Formula, Symmetry, Case, Method, Electron band mass [m_0]
AlNiTeO6, P4_2nm, -, r2SCAN+U, 3.80
Ag2CaS2, P-3m1, at 10 GPa, WC+SOC, 0.17
GaTeS3, P21/c, -, r2SCAN+rVV10, 0.21
Sn3Mg4S7, Imm2, -, HSE06, 0.50